r2SCAN meta-GGA predicts that nickeline (nickel monoarsenide) (P6_3/mmc, No. 194) (remark: metallic, and in good metals electrons carry most of the heat) has a Pugh ratio (K/G) of 2.58, a longitudinal acoustic velocity of 5.35 km s⁻¹, a S-wave velocity V_S of 2.71 km s⁻¹, an average speed of sound of 3.03 km s⁻¹, a Debye temperature T_D of 374 K and a minimum lattice thermal conductivity κ_min of 1.0 W/mK. r2SCAN meta-GGA predicts that SnMoTi2 (Cmcm, No. 63) (remark: metallic, and in good metals electrons carry most of the heat) has a Pugh ratio (K/G) of 1.99, a longitudinal acoustic velocity of 5.80 km s⁻¹, a S-wave velocity V_S of 3.18 km s⁻¹, an average speed of sound of 3.54 km s⁻¹, a Debye temperature T_D of 409 K and a minimum lattice thermal conductivity κ_min of 1.0 W/mK. r2SCAN meta-GGA gives diiron triselenide (Fe2Se3) (C2/m, No. 12) a Pugh ratio (K/G) of 1.84, a longitudinal acoustic velocity of 3.85 km s⁻¹, a S-wave velocity V_S of 2.16 km s⁻¹, an average speed of sound of 2.40 km s⁻¹, a Debye temperature T_D of 265 K and a minimum lattice thermal conductivity κ_min of 0.62 W/mK. r2SCAN meta-GGA predicts that Rh2CoSe4 (C2/m, No. 12) has a Pugh ratio (K/G) of 2.02, a longitudinal acoustic velocity of 4.35 km s⁻¹, a S-wave velocity V_S of 2.38 km s⁻¹, an average speed of sound of 2.65 km s⁻¹, a Debye temperature T_D of 298 K and a minimum lattice thermal conductivity κ_min of 0.72 W/mK. r²SCAN+rVV10 predicts that CdKAs (P4/nmm, No. 129) has a Pugh ratio (K/G) of 1.79, a longitudinal acoustic velocity of 3.50 km s⁻¹, a S-wave velocity V_S of 1.98 km s⁻¹, an average speed of sound of 2.20 km s⁻¹, a Debye temperature T_D of 218 K and a minimum lattice thermal conductivity κ_min of 0.46 W/mK. r2SCAN meta-GGA predicts that ordered Cd0.5Zn0.5GeP2 (I-4, No. 82) has a Pugh ratio (K/G) of 1.71, a longitudinal acoustic velocity of 5.65 km s⁻¹, a S-wave velocity V_S of 3.24 km s⁻¹, an average speed of sound of 3.60 km s⁻¹, a Debye temperature T_D of 387 K and a minimum lattice thermal conductivity κ_min of 0.88 W/mK. r2SCAN meta-GGA predicts that AlGa2Pt4La (R-3m, No. 166) (remark: metallic, and in good metals electrons carry most of the heat) has a Pugh ratio (K/G) of 2.65, a longitudinal acoustic velocity of 4.11 km s⁻¹, a S-wave velocity V_S of 2.06 km s⁻¹, an average speed of sound of 2.31 km s⁻¹, a Debye temperature T_D of 263 K and a minimum lattice thermal conductivity κ_min of 0.67 W/mK. r²SCAN+U gives manganese(II) selenite (MnSeO3) (P2_1/c, No. 14) a Pugh ratio (K/G) of 2.55, a longitudinal acoustic velocity of 3.73 km s⁻¹, a S-wave velocity V_S of 1.89 km s⁻¹, an average speed of sound of 2.12 km s⁻¹, a Debye temperature T_D of 256 K and a minimum lattice thermal conductivity κ_min of 0.69 W/mK. r2SCAN meta-GGA predicts that LaHfIr2Al (I-4m2) (remark: metallic, and in good metals electrons carry most of the heat) has a Pugh ratio (K/G) of 8.08, a longitudinal acoustic velocity of 3.69 km s⁻¹, a S-wave velocity V_S of 1.20 km s⁻¹, an average speed of sound of 1.37 km s⁻¹, a Debye temperature T_D of 149 K and a minimum lattice thermal conductivity κ_min of 0.45 W/mK. r2SCAN meta-GGA predicts that Zn6AgPd (P-6m2, No. 187) (remark: metallic, and in good metals electrons carry most of the heat) has a Pugh ratio (K/G) of 3.04, a longitudinal acoustic velocity of 4.36 km s⁻¹, a S-wave velocity V_S of 2.09 km s⁻¹, an average speed of sound of 2.35 km s⁻¹, a Debye temperature T_D of 288 K and a minimum lattice thermal conductivity κ_min of 0.81 W/mK. r2SCAN meta-GGA predicts that SnPtTe (P2_13, No. 198) has a Pugh ratio (K/G) of 1.75, a longitudinal acoustic velocity of 4.24 km s⁻¹, a S-wave velocity V_S of 2.41 km s⁻¹, an average speed of sound of 2.68 km s⁻¹, a Debye temperature T_D of 279 K and a minimum lattice thermal conductivity κ_min of 0.62 W/mK. r2SCAN meta-GGA gives ZnCo2ZrY (Imm2, No. 44) (remark: metallic, and in good metals electrons carry most of the heat) a Pugh ratio (K/G) of 2.69, a longitudinal acoustic velocity of 4.83 km s⁻¹, a S-wave velocity V_S of 2.41 km s⁻¹, an average speed of sound of 2.70 km s⁻¹, a Debye temperature T_D of 313 K and a minimum lattice thermal conductivity κ_min of 0.81 W/mK. r2SCAN meta-GGA predicts that Cu10Sb3 (P63/m) (remark: metallic, and in good metals electrons carry most of the heat) has a Pugh ratio (K/G) of 3.18, a longitudinal acoustic velocity of 4.26 km s⁻¹, a S-wave velocity V_S of 2.00 km s⁻¹, an average speed of sound of 2.25 km s⁻¹, a Debye temperature T_D of 277 K and a minimum lattice thermal conductivity κ_min of 0.78 W/mK. r2SCAN meta-GGA gives GaCuYLa (F-43m, No. 216) (remark: metallic, and in good metals electrons carry most of the heat) a Pugh ratio (K/G) of 2.36, a longitudinal acoustic velocity of 3.98 km s⁻¹, a S-wave velocity V_S of 2.07 km s⁻¹, an average speed of sound of 2.32 km s⁻¹, a Debye temperature T_D of 239 K and a minimum lattice thermal conductivity κ_min of 0.54 W/mK. r²SCAN+U predicts that Sr2CrReO6 (Fm-3m) (remark: metallic, and in good metals electrons carry most of the heat) has a Pugh ratio (K/G) of 1.89, a longitudinal acoustic velocity of 6.71 km s⁻¹, a S-wave velocity V_S of 3.74 km s⁻¹, an average speed of sound of 4.17 km s⁻¹, a Debye temperature T_D of 543 K and a minimum lattice thermal conductivity κ_min of 1.5 W/mK. r²SCAN+U+rVV10 predicts that titanous chloride (TiCl3) (P-1, No. 2) has a Pugh ratio (K/G) of 1.67, a longitudinal acoustic velocity of 3.52 km s⁻¹, a S-wave velocity V_S of 2.03 km s⁻¹, an average speed of sound of 2.25 km s⁻¹, a Debye temperature T_D of 232 K and a minimum lattice thermal conductivity κ_min of 0.51 W/mK. r²SCAN+rVV10 predicts that Bi7Sb3 (R3m, No. 160) (remark: metallic, and in good metals electrons carry most of the heat) has a Pugh ratio (K/G) of 1.96, a longitudinal acoustic velocity of 2.61 km s⁻¹, a S-wave velocity V_S of 1.44 km s⁻¹, an average speed of sound of 1.61 km s⁻¹, a Debye temperature T_D of 147 K and a minimum lattice thermal conductivity κ_min of 0.29 W/mK. r2SCAN meta-GGA gives AlGaMgO4 (Imma, No. 74) a Pugh ratio (K/G) of 1.77, a longitudinal acoustic velocity of 8.86 km s⁻¹, a S-wave velocity V_S of 5.03 km s⁻¹, an average speed of sound of 5.59 km s⁻¹, a Debye temperature T_D of 782 K and a minimum lattice thermal conductivity κ_min of 2.3 W/mK. r2SCAN meta-GGA predicts that NbCuO3F (P-1, No. 2) has a Pugh ratio (K/G) of 2.12, a longitudinal acoustic velocity of 5.57 km s⁻¹, a S-wave velocity V_S of 3.00 km s⁻¹, an average speed of sound of 3.35 km s⁻¹, a Debye temperature T_D of 430 K and a minimum lattice thermal conductivity κ_min of 1.2 W/mK. r²SCAN+rVV10 predicts that Nd(NH2SO3)3·2H2O (P-1, No. 2) has a Pugh ratio (K/G) of 1.76, a longitudinal acoustic velocity of 4.30 km s⁻¹, a S-wave velocity V_S of 2.45 km s⁻¹, an average speed of sound of 2.72 km s⁻¹, a Debye temperature T_D of 376 K and a minimum lattice thermal conductivity κ_min of 1.1 W/mK. r2SCAN meta-GGA gives Ir4InSe8 (F-43m, No. 216) (remark: metallic, and in good metals electrons carry most of the heat) a Pugh ratio (K/G) of 3.28, a longitudinal acoustic velocity of 3.50 km s⁻¹, a S-wave velocity V_S of 1.63 km s⁻¹, an average speed of sound of 1.83 km s⁻¹, a Debye temperature T_D of 192 K and a minimum lattice thermal conductivity κ_min of 0.46 W/mK. r²SCAN+rVV10 predicts that beta-tellurium(I) iodide has a Pugh ratio (K/G) of 1.77, a longitudinal acoustic velocity of 2.21 km s⁻¹, a S-wave velocity V_S of 1.25 km s⁻¹, an average speed of sound of 1.40 km s⁻¹, a Debye temperature T_D of 123 K and a minimum lattice thermal conductivity κ_min of 0.23 W/mK. In the lab, TeI (α, P-1) shows a Debye temperature of 111 K (calorimetric, low-temperature limit, from 1.5 to 5 K). r2SCAN meta-GGA gives Ca2Rh4IrB4 (Fmmm) (remark: metallic, and in good metals electrons carry most of the heat) a Pugh ratio (K/G) of 1.96, a longitudinal acoustic velocity of 6.19 km s⁻¹, a S-wave velocity V_S of 3.41 km s⁻¹, an average speed of sound of 3.80 km s⁻¹, a Debye temperature T_D of 474 K and a minimum lattice thermal conductivity κ_min of 1.3 W/mK. r²SCAN+U predicts that WZrO4 (I4_1/amd, No. 141) has a Pugh ratio (K/G) of 1.95, a longitudinal acoustic velocity of 7.28 km s⁻¹, a S-wave velocity V_S of 4.02 km s⁻¹, an average speed of sound of 4.47 km s⁻¹, a Debye temperature T_D of 607 K and a minimum lattice thermal conductivity κ_min of 1.8 W/mK.